First-principles data

Q: What does HSE06 give for Sr$_{3}$C$_{3}$Te (P$\bar{6}$m2, #187)?
A: The electronic permittivity is 5.27, the refractive index is 2.30, the birefringence is 0.384, the reflectance below the gap is 0.155 and the electronic polarisability is 23.8 Å³ per formula unit.

Task: estimate the r2SCAN+rVV10 result for Rb$_{2}$Bi$_{2}$S$_{3}$F$_{2}$ (C2/m, #12).
Answer: mean Bader basin volume (Rb) 26.1 Å³, mean Bader basin volume (Bi) 21.3 Å³, mean Bader basin volume (S) 32.0 Å³ and mean Bader basin volume (F) 15.9 Å³

Q: What does r²SCAN give for Au$_{4}$Zn$_{8}$Ga (Pmm2, #25)?
A: The electrons per atom (filled shells, Au 5d) is 9.7, the band centre from the Fermi level (filled shells, Au 5d) is -5.13 eV, the electrons per atom (filled shells, Zn 3d) is 10, the band centre from the Fermi level (filled shells, Zn 3d) is -7.75 eV, the electrons per atom (filled shells, Ga 4s) is 1.4 and the band centre from the Fermi level (filled shells, Ga 4s) is -6.59 eV.

Task: estimate the r²SCAN result for W$_{17}$O$_{47}$(001) (P2/m, #10) (O-terminated, with O and WO beneath).
Answer: work function 6.39 eV

Q: What does r²SCAN give for the (010) surface of GdRuO4 (Pc)?
A: The surface energy is 1.23 J/m2.

Q: What does r²SCAN give for Ni$_{2}$B (I4/mcm, #140) (T/K = 600)?
A: The cubic forces at classical thermal displacements percent of harmonic is 23, the four phonon percent of heat carrying phonons scattering is 17 and the tunnelling percent of conductivity is 4.

Q: What does r²SCAN give for MgPd2 (I4/mmm)?
A: The nearest neighbours (Mg–Pd) is 2.68 Å.

Q: What does r2SCAN shifted to the HSE06 gap give for YbTaF7 (P21/m)?
A: The calculated onset above band gap is 0.00 eV and the onset of direct absorption at 10 per μm is 1.57 eV.